Computed values

formula  symmetry  system  method  remark  formation energy E_f [eV]
Y4FeGa12  Im-3m  neutral Y vacancy, 34-atom cell, from the pure elements  r2SCAN  doubtful  3.3
Rb2MgCdF6  P4/mmm  neutral Rb vacancy, 40-atom cell, from the pure elements  vdW-DF-C09  doubtful: it includes the strain energy of another functional's geometry  7.0
ZrAu6Ag  C2/m  neutral Zr antisite on the Ag site, 32-atom cell, from the pure elements  r2SCAN  -  -1.3
Ca2ZrTiO6  P21/m  neutral O vacancy, O-rich  r2SCAN  -  5.3
Hf2TiInC  P4/mmm  neutral C vacancy, 30-atom cell, from the pure elements  MACE-MPA-0 (machine-learned potential)  -  2.0
Pd3Si  Pnma  neutral Si vacancy, Si-rich  r2SCAN  -  2.9
MgSc5Pt4  P4/mmm  neutral Mg vacancy, 40-atom cell, from the pure elements  vdW-DF2  doubtful: it includes the strain energy of another functional's geometry  0.8
Mg4P6N12S  I-43m  neutral Mg vacancy, Mg-rich  r2SCAN  -  8.1
Sb8Se9S3  P-1  neutral Se vacancy, site 2i at 0.02 0.31 0.79, Se-rich  r2SCAN+rVV10  -  1.5
LiEuPSe4  Ama2  neutral Li antisite on the P site, 28-atom cell, from the pure elements  MACE-MPA-0 (machine-learned potential)  -  0.0
KBa2BiO  P4/mmm  neutral K vacancy, 40-atom cell, from the pure elements  r2SCAN+D3(BJ)-ATM  -  1.7
BaFeRhAs2  I-4m2  neutral Fe vacancy, 25-atom cell, from the pure elements  r2SCAN  doubtful: a missing or small moment may come from starting with too little spin, or none  0.1